When InGaPAs [Pm] is calculated with optB88-vdW, the unit-cell volume is 202.5 Å³ and the number of formula units Z is 2. When Ag2CdSiTe3Se [Cm] is calculated with r2SCAN+rVV10, the volume of the unit cell is 470.7 Å³ and the number of formula units Z is 2. We ran r2SCAN+SOC on NbMo2C2 [R-3m] and found that its unit cell volume (hexagonal axes, Z = 3) is 180.0 Å³ and its volume per atom is 12.00 Å³. We ran DFT (LDA) on PtSn4 [Ccce] and found that its cell volume (20 atoms) is 456.1 Å³ and its volume per atom is 22.81 Å³. When W2MoS6 [Cm] is calculated with PBE+D3(BJ), the conventional cell volume is 311.3 Å³ and the number of formula units Z is 2. When Ag12GaAl11Se12S12 [P1] is calculated with r2SCANh, the cell volume is 1095 Å³ and the number of formula units Z is 1. When KZnGaAs2 [Pnma] is calculated with HSE06+D3, the cell volume is 438.8 Å³ and the number of atoms in the cell is 20. We ran r2SCAN+rVV10 on CaCN2 (calcium cyanamide) [R-3m] and found that its volume of the conventional unit cell (hexagonal axes, Z = 3) is 171.7 Å³.